First-principles data

Within GGA-PBEsol, HfZrAg (#123) is found to have a unit cell volume of 121.5 Å³, a number of formula units Z of 2 and a volume per atom of 20.25 Å³.
Within SevenNet-0 (machine-learned potential), ordered Hf0.25Ti0.75N (#65) is found to have a unit cell volume (32 atoms) of 326.8 Å³.
Within GGA-PBEsol, bismuth oxytelluride (#139) is found to have a unit cell volume (Z = 2) of 198.7 Å³.
Zr4PdZn (#123) was studied in HISS, where its unit cell volume (Z = 1) equals 121.7 Å³.
WMo2S4Te2 (Cm) was studied in r²SCAN+D3(BJ), where its unit cell volume equals 368.5 Å³ and its number of formula units Z equals 2.
Within PET-MAD-S 1.6 (machine-learned potential), YRh3B2 (P6/mmm) is found to have a unit cell volume (Z = 1) of 78.19 Å³ and a volume per atom of 13.03 Å³.
Ca3TiN3 (#63) was studied in PET-OMat-S (machine-learned potential), where its unit cell volume (28 atoms) equals 470.2 Å³.
Within TM, CaIrFeP2 (#119) is found to have a unit cell volume of 147.4 Å³ and a number of atoms in the cell of 10.
potassium titanyl arsenate (#33) was studied in RPBE, where its unit cell volume equals 1009 Å³ and its number of atoms in the cell equals 64.
Sc3RhZn2 (#123) was studied in PET-OMat-S (machine-learned potential), where its unit cell volume (6 atoms) equals 108.7 Å³.
Within GGA-PBE, Li2Cu4BiAsO8 (#99) is found to have a unit cell volume (Z = 1) of 200.9 Å³.
MgLu2SiO6 (#87) was studied in GGA-PBEsol, where its unit cell volume (Z = 2) equals 197.9 Å³ and its volume per atom equals 9.896 Å³.
CoNi2In2 (P3m1) was studied in GGA-PBEsol, where its unit cell volume (5 atoms) equals 76.06 Å³.
BaCuSeF (#129) was studied in PET-MAD-S 1.6 (machine-learned potential), where its unit cell volume equals 163.3 Å³ and its number of atoms in the cell equals 8.
BaFeTe3 (#1) was studied in r²SCAN, where its unit cell volume (Z = 8) equals 1449 Å³.
Cs2SnBr4Cl2 (#139) was studied in AM05, where its unit cell volume (18 atoms) equals 666.9 Å³ and its volume per atom equals 37.05 Å³.
Within GGA-PBEsol, rock-salt HfC (Fm-3m) is found to have a unit cell volume (8 atoms) of 97.67 Å³.
Within r²SCAN, Cs2SnClBr5 (I4mm) is found to have a unit cell volume (18 atoms) of 650.1 Å³.
Zr2PtAl3 (#194) was studied in r²SCAN, where its unit cell volume equals 206.3 Å³ and its number of atoms in the cell equals 12.
Within SevenNet-0 (machine-learned potential), Hf3Si (Cmcm) is found to have a unit cell volume (Z = 4) of 312.9 Å³.
Within r²SCAN, Ta3Co2Ru4B6 (#1) is found to have a unit cell volume of 159.1 Å³ and a number of atoms in the cell of 15.
SrCaFeNbO6 (#216) was studied in GGA-PBE, where its unit cell volume (Z = 4) equals 485.0 Å³ and its volume per atom equals 12.12 Å³.
GeSSe (#9) was studied in GGA-PBEsol, where its unit cell volume equals 303.1 Å³, its number of atoms in the cell equals 12 and its volume per atom equals 25.26 Å³.
Within HSE, SrLa4ON4 (#79) is found to have a unit cell volume (Z = 2) of 367.2 Å³.
TiMo3Se8 (#187) was studied in GFN1-xTB (tight binding) (remark: doubtful: it relaxed to a cell whose proportions differ from the given one's by over 8%), where its unit cell volume equals 241.1 Å³ and its number of atoms in the cell equals 12.
Within r²SCAN, B2 TiRu (#221) is found to have a unit cell volume (Z = 1) of 28.84 Å³.
Within GGA-PBEsol, TiFeB2 (Amm2) is found to have a unit cell volume of 72.24 Å³ and a number of formula units Z of 2.
Within r²SCAN, Y2Pd5Cu5 (#47) is found to have a unit cell volume of 193.8 Å³ and a number of formula units Z of 1.
LaAu2 (#74) was studied in r²SCAN+rVV10, where its unit cell volume (Z = 4) equals 282.5 Å³ and its volume per atom equals 23.54 Å³.
rocksalt silicon carbide (#225) was studied in rVV10, where its unit cell volume equals 67.71 Å³, its number of atoms in the cell equals 8 and its volume per atom equals 8.464 Å³.
NaLi3Fe4Mo4O20 (#8) was studied in r²SCAN+U, where its unit cell volume equals 849.9 Å³ and its number of formula units Z equals 2.
AlGaNAs (#25) was studied in SevenNet-0 (machine-learned potential), where its unit cell volume (Z = 1) equals 65.50 Å³.